According to r²SCAN, MnNi14Ga [#38] has a partial DOS of Mn 3d states at EF per eV and Mn atom of 0.25, a partial DOS of Ni 3d states at EF per eV and Ni atom of 1.01, a partial DOS of Ga 4s states at EF per eV and Ga atom of 0.089 and a partial DOS of Ga 4p states at EF per eV and Ga atom of 0.23.

At the r²SCAN level, Heusler Co2MnSi shows a partial DOS of Co 3d states at EF per eV and Co atom of 0.25, a partial DOS of Mn 3d states at EF per eV and Mn atom of 0.33 and a partial DOS of Si 3p states at EF per eV and Si atom of 0.16.

At the r²SCAN level, SrLaCo2Si2 [#99] shows a partial DOS of Sr 4d states at EF per eV and Sr atom of 0.71, a partial DOS of La 5d states at EF per eV and La atom of 1.16, a partial DOS of La 4f states at EF per eV and La atom of 0.067, a partial DOS of Co 3d states at EF per eV and Co atom of 0.53 and a partial DOS of Si 3p states at EF per eV and Si atom of 0.23.

At the r²SCAN level, Y4GaAl12 [#229] shows a partial DOS of Y 4d states at EF per eV and Y atom of 0.50, a partial DOS of Ga 4s states at EF per eV and Ga atom of 0.11, a partial DOS of Ga 4p states at EF per eV and Ga atom of 0.053 and a partial DOS of Al 3p states at EF per eV and Al atom of 0.24.